Simulation summary

HSE06 gives V_O in amorphous La2O3 (remark: this method failed its lab check; a learned potential made the glass) a σ of ε(+2/+1) − E_VBM over sites of 0.30 eV, a σ of ε(+1/0) − E_VBM over sites of 0.11 eV and a σ of ε(0/-2) − E_VBM over sites of 0.11 eV.